Simulation summary

Crystal, Space group, Theory, Result
MgCoP4O12, C2/c, r²SCAN+U, phonon free energy Fph(50 K) 99 meV/atom; phonon free energy Fph(100 K) 97 meV/atom; phonon free energy Fph(200 K) 91 meV/atom; phonon free energy Fph(298 K) 78 meV/atom; phonon free energy Fph(600 K) 10 meV/atom; phonon free energy Fph(1000 K) -131 meV/atom
SrGe3S4, Pm, r²SCAN, phonon free energy Fph(50 K) 31 meV/atom; phonon free energy Fph(100 K) 27 meV/atom; phonon free energy Fph(298 K) -23 meV/atom; phonon free energy Fph(600 K) -160 meV/atom; phonon free energy Fph(1000 K) -400 meV/atom
BaMg2S3, Immm, r²SCAN, phonon free energy Fph(50 K) 37 meV/atom; phonon free energy Fph(100 K) 34 meV/atom; phonon free energy Fph(200 K) 17 meV/atom; phonon free energy Fph(298 K) -10 meV/atom; phonon free energy Fph(600 K) -133 meV/atom; phonon free energy Fph(1000 K) -356 meV/atom
orthorhombic AgF2, -, r²SCAN, phonon free energy Fph(50 K) 40 meV/atom; phonon free energy Fph(100 K) 36 meV/atom; phonon free energy Fph(200 K) 19 meV/atom; phonon free energy Fph(298 K) -7 meV/atom; phonon free energy Fph(600 K) -130 meV/atom; phonon free energy Fph(1000 K) -352 meV/atom